With r2SCAN, we obtain for YAlO3 (space group I4/mcm) a mass density of 5.42 g cm⁻³, a formation energy with respect to competing phases of 45 meV/atom and an E_coh of 6.84 eV atom⁻¹. Experiment gives YAlO3 (orthorhombic perovskite, Pnma) a density of 5.35 g/cm³.

With LDA, we obtain for MgZn2S3 (space group P3m1) a calculated VBM–CBM gap of 2.29 eV.